InNbO4 (Cmmm) by r2SCAN meta-GGA -> elastic tensor component C44 58.2 GPa, elastic tensor component C55 116 GPa, elastic tensor component C66 28.2 GPa
K3Pm2DyS6 (C2/m) by r2SCAN+rVV10 -> conduction-band effective mass 0.56 m₀
BaRhBiSb (Cmcm, No. 63) by r2SCAN+rVV10 -> barium electric field gradient (Vzz) 3.12 ×10²¹ V/m², (Vxx − Vyy)/Vzz at the Ba site 0.24, Ba NQCC (absolute value) 17.8 MHz, Ba NQR frequency ν_NQR (highest line) 8.98 MHz, rhodium electric field gradient (Vzz) -2.38 ×10²¹ V/m², (Vxx − Vyy)/Vzz at the Rh site 0.69
La4RhIn3 (P4/mmm, No. 123) by r2SCAN meta-GGA -> ρ 7.26 g cm⁻³
tetragonal GeO2(100) grown on Ba3In2O6(001) by r2SCAN+rVV10 with HSE06 band edges -> valence band step from Ba3In2O6 to GeO2 -3.61 eV, conduction band step from Ba3In2O6 to GeO2 -1.97 eV
Fe2MoSi (P4/mmm, No. 123) by r2SCAN meta-GGA -> silicon electric field gradient (Vzz) -2.32 ×10²¹ V/m², (Vxx − Vyy)/Vzz at the Si site 0.00
La12Ni6Bi (Im-3, No. 204) by r2SCAN meta-GGA -> electron population outside the atomic regions per formula unit 0.48
SbF3 (Ama2, No. 40) by rVV10 -> minimum optical phonon frequency ω_min at the Γ point (imaginary modes negative) 65.44 cm^-1
ZnSe(001)/NbB2 interface by r2SCAN with HSE06 band edges (remark: this method failed a lab check: a barrier's change between two contacts on one III–V crystal; this method failed a lab check: a barrier's change between two nitrides or other such compounds on Si or Ge) -> Ec − EF at the interface 1.16 eV, EF − Ev at the interface 1.13 eV
Na2Cr2TiTe6 (C2/m, No. 12) by r2SCAN+rVV10 -> absolute local spin moment on Cr including SOC 3.15 Bohr magnetons, absolute local spin moment on Ti including SOC 0.27 Bohr magnetons, net spin magnetisation including spin-orbit coupling 6.12 μB per formula unit
ordered Al0.75In0.25SF (P3m1, No. 156) by HSEsol -> conduction-band effective mass 0.33 m₀
NaInS2 (C2, No. 5) by PET-MAD-S 1.6 (machine-learned potential) -> minimum optical phonon frequency ω_min at the Γ point (imaginary modes negative) 54.40 cm^-1
KIn2I3 (I4/mmm, No. 139) by r2SCAN+rVV10 -> conduction-band effective mass 0.36 m₀
C15 YFe2 by revPBE+D3 -> spin moment at the Y site 0.31 Bohr magnetons, spin moment at the Fe site 1.84 Bohr magnetons [lab value: ordered moment 1.77 μB (cubic, for Fe, from net magnetization and neutron Y moment)]
β-Li3PO4, missing Li atom, Wyckoff 2a (0, 0.16, 0), at the chemical potential limit that most favors the defect by r2SCAN with HSE06 band edges (remark: further charges may be stable) -> midgap formation energy -0.48 eV
K2Li2CdF6 (C2/m, No. 12) by r2SCAN meta-GGA -> conduction-band effective mass 0.65 m₀
P63/mmc Sr(0001) on Pm-3m LaMg(111) by r2SCAN+rVV10 -> work of separation (WoS) 1.14 J/m2, closest atomic contact across the interface 3.27 angstrom, contact potential difference (CPD) -0.56 eV
Cd2MgZn3O6 (P1, No. 1) by DFT (PBEsol) (remark: without LO-TO splitting) -> top zone-centre optical mode 539 cm^-1
MgAg2MnO4 (P2/m, No. 10), -2.25% (001) biaxial strain, out-of-plane dimension fixed by N12 -> maximum spin magnetic moment on a single atom 2.617 Bohr magnetons, strain energy 12.17 meV per atom, mean in-plane stress (negative in compression) -7.387 GPa
Ta4Ru (C2/m) by rVV10 -> density of states within about 0.4 eV of the Fermi energy 0.668 states/eV per atom
Ir(001)–β-gallia-structured Ga2O3(100) interface by r2SCAN+rVV10 -> interfacial distance 2.22 angstrom
Mn2Fe3Al4 (P-3m1, No. 164) by r2SCAN meta-GGA -> average volume per atom 13.1 Å3/atom
MgCrO(PO4) (C2/c, No. 15) by r2SCAN+U -> magnesium electric field gradient (Vzz) -5.08 ×10²¹ V/m², (Vxx − Vyy)/Vzz at the Mg site 0.22, Mg NQCC (absolute value) 24.4 MHz, Mg NQR frequency ν_NQR (highest line) 7.26 MHz, chromium electric field gradient (Vzz) -15.0 ×10²¹ V/m², (Vxx − Vyy)/Vzz at the Cr site 0.25
monoclinic ZrO2 (P21/c, No. 14), Sc-for-Zr substitution by r2SCAN meta-GGA -> E(1−/0) - E_VBM 0.08 eV